DFT results

With HSE06 with spin–orbit coupling, we obtain for copper mercury indium telluride (CuHgInTe3) (Cm) a smallest eigenvalue of the electron effective-mass tensor of 0.048 m₀, a largest principal electron effective mass of 0.057 m₀, a conduction-band density-of-states effective mass of 0.046 m₀, a N_c at room temperature of 2.5e+17 cm^-3, a m_h of 0.38 m₀ and an effective mass of holes m_h along the lowest-mass direction of 0.24 m₀. Calculations on Cu3SbS4 (Pmn21) with HSE06 with spin–orbit coupling yield a smallest eigenvalue of the electron effective-mass tensor of 0.13 m₀, a largest principal electron effective mass of 0.15 m₀, a conduction-band density-of-states effective mass of 0.12 m₀, a N_c at room temperature of 1.1e+18 cm^-3, a m_h of 1.1 m₀ and an effective mass of holes m_h along the lowest-mass direction of 0.89 m₀.